Computed values

formula & space group & system & functional & remark & formation energy per atom [eV/atom] & expt. \\
\hline
Ta5Ni4Os3 & P4/mmm & - & r²SCAN & - & -0.3 & - \\
La$_{5}$Mg$_{4}$Al & R$\bar{3}$m, no. 166 & - & r²SCAN & - & -0.2 & - \\
Ba$_{8}$Mn$_{13}$Ge$_{3}$O$_{40}$ & P2/m, no. 10 & - & r²SCAN+U & - & -2.2 & - \\
InGaSeS & P$\bar{6}$m2, no. 187 & - & r²SCAN+rVV10 & - & -0.7 & - \\
Na$_{4}$AgF$_{3}$ & P6$_{3}$/mmc, no. 194 & - & r²SCAN & - & -2.2 & - \\
Li$_{2}$SiF$_{6}$ & P$\bar{3}$1m, no. 162 & spin-paired calculation & r²SCAN & - & -3.4 & Li2SiF6 (P321): formation enthalpy -2880 kJ/mol (298.15 K) \\
ZrNi$_{4}$Sn & F$\bar{4}$3m, no. 216 & - & GGA-PBEsol & - & -0.4 & - \\
LaYSi$_{2}$ & I4$_{1}$md, no. 109 & - & r²SCAN & - & -0.8 & - \\
cubic BaZrO$_{3}$ & - & - & r²SCAN+rVV10 & - & -3.7 & formation enthalpy -1779.4 kJ/mol \\
LaTbNi2Si4 & Amm2 & - & r²SCAN & - & -0.8 & - \\
La$_{3}$AlO$_{6}$ & Cmc2$_{1}$, no. 36 & - & r²SCAN & - & -3.6 & - \\
NbBeB & P$\bar{6}$m2, no. 187 & - & r²SCAN & - & -0.7 & - \\
RaBaSn₂O₆ & P-6m2 & - & r²SCAN & - & -2.4 & - \\
B$_{3}$N$_{2}$Sb & I$\bar{4}$m2, no. 119 & - & DFT-LDA & doubtful: it includes the strain energy of another functional's geometry & -0.2 & - \\
CdZnS$_{2}$ & P6$_{3}$mc, no. 186 & - & GGA-PBEsol & - & -0.7 & - \\
TiNbMoRu & F$\bar{4}$3m, no. 216 & - & r²SCAN & - & -0.4 & - \\